DFT results

KNaCdSn (F-43m, #216) | DFT (PBEsol) | Poisson's ratio (Hill average) 0.264
ScIrCoIn (F-43m, #216) | HSE06 hybrid DFT | Poisson's ratio (Hill average) 0.266 | longitudinal speed of sound in a polycrystal 5.207 km/s | transverse speed of sound in a polycrystal 2.939 km/s | elastic Debye temperature 389.1 K
scandium aluminate (Pm-3m, #221) | MACE-MPA-0 (machine-learned potential) | Poisson's ratio (Hill average) 0.258 | longitudinal speed of sound in a polycrystal 9.599 km/s | transverse speed of sound in a polycrystal 5.480 km/s | elastic Debye temperature 853.5 K [experiment: ScAlO3 (perovskite, Pnma): longitudinal speed of sound 10.08 km/s (isotropic aggregate value), transverse speed of sound 5.72 km/s (isotropic aggregate)]
A15 tantalum | DFT (PBEsol) | Poisson's ratio (Hill average) 0.370 | longitudinal speed of sound in a polycrystal 4.149 km/s | transverse speed of sound in a polycrystal 1.887 km/s | elastic Debye temperature 241.0 K [experiment: Ta (Im-3m): longitudinal speed of sound 4.16 km/s (300 K, Hill average of single-crystal elastic constants); Ta (bcc, Im-3m): Debye temperature 245 K (298 K); Ta (body-centered cubic, Im-3m): Poisson's ratio 0.35; Ta (cubic, Im-3m): transverse speed of sound 2.066 km/s (0 K)]
Rb2SeI6 (Fm-3m) | DFT-LDA | Poisson's ratio (Hill average) 0.369 | longitudinal speed of sound in a polycrystal 2.631 km/s | transverse speed of sound in a polycrystal 1.200 km/s | elastic Debye temperature 121.7 K
BaTiO3 (Pm-3m), at 12 GPa | r2SCAN meta-GGA | Poisson's ratio (Hill average) 0.248 | longitudinal speed of sound in a polycrystal 8.077 km/s | transverse speed of sound in a polycrystal 4.677 km/s | elastic Debye temperature 674.0 K [experiment: BaTiO3 (P4mm) at ambient pressure: Poisson's ratio 0.31 (ceramic, density 5.5 g/cm3), longitudinal speed of sound 5.64 km/s, transverse speed of sound 3.16 km/s (ceramic, poled, 90° cut to poling axis)]
MnCo5Pt2 (I4/mmm, #139) | DFT (PBEsol) | Poisson's ratio (Hill average) 0.277 | longitudinal speed of sound in a polycrystal 5.308 km/s | transverse speed of sound in a polycrystal 2.949 km/s | elastic Debye temperature 428.5 K
W3Te (Pm-3n, #223) | DFT-LDA | Poisson's ratio (Hill average) 0.364 | longitudinal speed of sound in a polycrystal 4.575 km/s | transverse speed of sound in a polycrystal 2.113 km/s | elastic Debye temperature 279.2 K
Hf3SiC (Pm-3m) | DFT (PBEsol) | Poisson's ratio (Hill average) 0.415 | longitudinal speed of sound in a polycrystal 4.221 km/s | transverse speed of sound in a polycrystal 1.608 km/s | elastic Debye temperature 212.3 K